Calculated properties

CsRbPdC2 (P3m1) by OFR2 => conventional cell volume 136.2 Å³, number of formula units Z 1
Ba4Ga6Al8SiGe (I-42m) by r²SCAN+D3(BJ) => conventional cell volume 888.3 Å³, number of formula units Z 2
RbNa<sub>3</sub>(O<sub>2</sub>)<sub>4</sub> (I4/mmm) by r²SCAN => conventional cell volume 354.5 Å³, number of formula units Z 2, volume per atom 14.77 Å³
CoGa2O4 (Imma) by PBE+D3 (remark: D3 may have made this false) => conventional cell volume (28 atoms) 290.9 Å³
Fe3Ni2Au3 (P2/m) by PET-OMat-S (machine-learned potential) => conventional cell volume 111.7 Å³, number of atoms in the cell 8
Cs3RhCl6 (R-3) by GAM => conventional cell volume (hexagonal axes) 1056 Å³, number of atoms in the cell 30, volume per atom 35.21 Å³
NbPt<sub>3</sub> (Pm-3m) by SCAN => conventional cell volume (Z = 1) 60.99 Å³
Hf<sub>2</sub>TiNbO<sub>8</sub> (P2) by GGA-PBEsol => conventional cell volume (Z = 1) 156.1 Å³, volume per atom 13.01 Å³